| formula | space group | system | functional | remark | result |
|---|---|---|---|---|---|
| Sr2ZnPdO5 | Cmc2_1, No. 36 | F substituting for O (FO), site 4a at 0 0.36 0.68, in equilibrium with the phases into which the crystal would decompose | r2SCAN with HSE06 band edges | - | E_form at the VBM (q = +1) -0.29 eV; E_form at the VBM (q = 0) 1.03 eV |
| Ba4O3 | P-43m, No. 215 | Cl substituting for O (ClO), in the growth that favours it most | r2SCAN+rVV10 with HSE06 band edges | - | E_form at the VBM (q = -3) 2.71 eV |
| ordered Mg0.5Cd0.5Se | R3m, No. 160 | N substituting for Se (NSe), site 3a at 0 0 0.37, in the growth that favours it most | r2SCAN+rVV10 with HSE06 band edges | further charges may be stable | E_form at the VBM (q = +3) 3.31 eV; E_form at the VBM (q = +2) 3.31 eV; E_form at the VBM (q = +1) 3.29 eV; E_form at the VBM (q = 0) 3.12 eV; E_form at the VBM (q = -1) 3.51 eV |
| ordered Sc0.5Al0.5N | Pmc2_1, No. 26 | N self-interstitial (N_i), in the growth that favours it most | r2SCAN with HSE06 band edges | - | E_form at the VBM (q = +3) 1.37 eV; E_form at the VBM (q = +2) 1.11 eV; E_form at the VBM (q = +1) 1.76 eV; E_form at the VBM (q = 0) 2.84 eV; E_form at the VBM (q = -1) 4.63 eV; E_form at the VBM (q = -2) 9.02 eV |